DFT results

compound; symmetry; system; theory; remark; theoretical electronic band gap [eV]; experiment
MgLiNaO2; P3m1, trigonal; -; HSE06; -; 4.64; -
15R-ZnS; R3m, rhombohedral; +4.5% biaxial strain in the (0001) plane; HSE06; doubtful: a label or description may not fit the structure that was computed; 3.00; unstrained ZnS (phase not stated): band gap 3.54 eV (298 K)